Calculated properties

Compound  Space group  Method  Result
Cs2ReCl6  Fm-3m  r2SCAN+rVV10  unit cell volume (36 atoms) 1051 Å³
Ta<sub>3</sub>Te<sub>2</sub>  I4/mmm  vdW-DF3-opt2  unit cell volume 223.5 Å³; number of atoms in the cell 10; volume per atom 22.35 Å³
ZrFe<sub>4</sub>Al<sub>8</sub>  I4/mmm  DFT-r2SCAN  cell volume 366.6 Å³; number of atoms in the cell 26
In<sub>3</sub>Ga<sub>3</sub>AsSb<sub>5</sub>  Cm  DFT-PBE  unit cell volume 769.3 Å³; number of atoms in the cell 24; volume per atom 32.05 Å³
cubic Laves phase Al<sub>2</sub>La  -  DFT-r2SCAN  unit cell volume (24 atoms) 536.4 Å³
AgIn<sub>3</sub>As<sub>2</sub>Te<sub>2</sub>  P-4m2  DFT-r2SCAN  conventional cell volume 249.5 Å³; number of atoms in the cell 8; volume per atom 31.19 Å³
Mo2ReS5Te  Cm  DFT (LDA)  volume of the unit cell (18 atoms) 328.7 Å³
ZnMgFeH<sub>6</sub>  F-43m  DFT-PBEsol  unit cell volume (36 atoms) 243.3 Å³